DFT results

| crystal | symmetry | method | ΔHf [eV atom⁻¹] |
|---|---|---|---|
| tetragonal Mg₅AgZn₄ | P4/mmm | DFT-r2SCAN | -0.10 |